Calculated properties

| Crystal | Space group | Theory | Cell volume V [Å³] | Number of formula units Z |
|---|---|---|---|---|
| KTcCl3 | C2/c | r2SCAN+rVV10 | 982.8 | 8 |